Simulation summary

TiSn2O6 (No. 162) was studied in GGA-PBEsol, where its volume of the unit cell equals 101.8 Å³ and its number of atoms in the cell equals 9.